With DFT-HSE06, we obtain for MgCdSi₂Sb₄ in I-4 a highest zone-center phonon frequency of the computed cell of 346.5 1/cm.
Calculations on CaGaAsO in P6₃mc with HISS (remark: without LO-TO splitting) yield a highest Γ-point phonon frequency of 673 1/cm.
Calculations on hole-type charge carriers in AgZn₂GaSe₄ in I-42m with HSE06 + spin-orbit coupling yield a peak τ-scaled power factor σS²/τ at room temperature of 8.0 ×10¹⁰ W/(m K² s), a peak τ-scaled power factor σS²/τ at 600 K of 28 ×10¹⁰ W/(m K² s) and a peak τ-scaled power factor σS²/τ at 900 K of 48 ×10¹⁰ W/(m K² s).
Calculations on CuAuTe2 in P3m1 with OFR2 yield a formation energy of 0.01 eV atom⁻¹.
Calculations on PbZn₃S₂Se₂ in Pm with DFT (LDA) yield a frequency of the lowest Γ-point optical mode (negative values denote imaginary frequencies) of 31.02 1/cm.
Calculations on Sc2Rh3Ir3B4 in P2/m with DFT-r2SCAN yield a shear modulus G of 123 GPa, a modulus of elasticity in tension of 318 GPa, a Poisson ratio of 0.29, a ρ of 11.1 g/cm³, a bulk modulus B of 252 GPa and an elastic anisotropy (universal index) of 0.12.
With HSE06 + spin-orbit coupling, we obtain for hole-type charge carriers in double perovskite Ba₂ZnWO₆ a 600 K Seebeck coefficient when doped to 1e+18 carriers per cubic centimeter of 850 μV/K, a 600 K Seebeck coefficient when doped to 1e+19 carriers per cubic centimeter of 652 μV/K, a 600 K Seebeck coefficient when doped to 1e+20 carriers per cubic centimeter of 454 μV/K and a 600 K Seebeck coefficient when doped to 1e+21 carriers per cubic centimeter of 257 μV/K.
Calculations on Ba₃Cr₂O₈ in Cc with r2SCAN+U yield an elastic modulus c11 of 117 GPa, an elastic modulus c12 of 52.0 GPa, an elastic modulus c13 of 55.5 GPa, an elastic modulus c22 of 115 GPa, an elastic modulus c23 of 56.1 GPa and an elastic modulus c33 of 157 GPa.
Calculations on Cs2Pu3O6 in C2/m with r2SCAN+U yield a formation energy of -2.94 eV atom⁻¹.
With DFT-r2SCAN, we obtain for Pd₇As₂Te in I4/mmm an avg. Bader charge (Pd) of -0.08 e, an avg. Bader charge (As) of 0.16 e and an avg. Bader charge (Te) of 0.22 e.
Calculations on Au(111) (Fm-3m)/ZnF₂(100) (P4₂/mnm), fit 2 with r2SCAN+rVV10 (remark: this method failed a lab check: work of separation) yield a separation work of 0.405 J m-2.
With r2SCAN+rVV10, we obtain for the (101) surface of orthorhombic CsPbBr3 in Pnma (ending in Br over Cs) a direction-averaged surface stress (tensile positive) of 0.1 N/m.
With HSEsol, we obtain for Tl₂₄Mg₃BeCl₃₂ in Pm-3m a magnetic moment of 0.00 μB per atom.
With r2SCAN+rVV10, we obtain for amorphous Ge23Te77 (remark: a learned potential made the glass; this method failed its lab check; its conductivities tend to be low) an Allen-Feldman thermal conductivity at room temperature of 0.125 W/m·K and a thermal diffusivity a (T = 300 K) of 0.109 mm²/s.
Calculations on 193Ir Mössbauer spectroscopy of NdIr₅ in P6/mmm with DFT-r2SCAN yield an average isomer shift relative to Ir metal of 0.76 mm/s.
Calculations on AgSc₂InTe₄ in Cmcm with r2SCAN+rVV10 yield an electronic density of states at the Fermi level N(EF) of 0.028 per eV per atom.
With DFT-r2SCAN, we obtain for Sc₂Ru₄Ga₃ in C2/m a resistivity–mean free path product along the worst axis of 34.1 ×10⁻¹⁶ Ω m².
Calculations on Cs₂NpO₂F₄ in C2/m with DFT-r2SCAN yield a magnetic moment of 0.11 μB per atom.
With Boltzmann equation in PET-MAD, on a structure that the potential relaxed and DFT didn't, we obtain for Ga₄TiO₈ in C2/m (temperature: 300, grain: 20) a direction-averaged lattice thermal conductivity at room temperature from the phonon BTE with a machine-learning interatomic potential of 7.47 W/m·K, a lattice contribution to the thermal conductivity at room temperature, maximum over all directions (Boltzmann transport, machine-learnt potential) of 13.54 W/m·K, a lattice contribution to the thermal conductivity at room temperature, minimized over direction (Boltzmann equation, ML interatomic potential) of 3.84 W/m·K, a κL,max/κL,min at room temperature (MLIP, BTE) of 3.53, an orientation-averaged phonon thermal conductivity at room temperature excluding phonon-isotope scattering (BTE with MLIP force constants) of 7.51 W/m·K and a mode-averaged relative phonon linewidth ⟨Γ/ω⟩ (MLFF + BTE, 300 K) of 4.15 %.
With DFT-HSE06, we obtain for Sr₂HgAsP in Cmc2₁ a theoretical smallest direct gap of 0.84 eV, a theoretical SOC-corrected band gap of 0.83 eV and a theoretical lowest direct bandgap including spin-orbit interaction of 0.83 eV.
With r2SCAN+rVV10 shifted to the HSE06 gap, we obtain for Rb₂CaUSe₄ in P2/m a 589 nm refractive index for polarization 39° off the c-axis of 2.10, an index of refraction at 22° to the a-axis for a wavelength of 589 nm of 2.24 and a nb(589 nm) of 2.30.
Calculations on RbHg2TiBr8 in P-1 with r2SCAN+U+rVV10 yield a magnetic moment of 0.00 μB per atom.
With DFT-r2SCAN, we obtain for Hf2GaAl in Amm2 an ε2^inter(3 eV) of 13 and an ε2^inter(5 eV) of 12.
With r2SCAN+rVV10, we obtain for BaLa5Al2O2 in P4/mmm a shear modulus G of 37 GPa and a modulus of elasticity in tension of 94 GPa.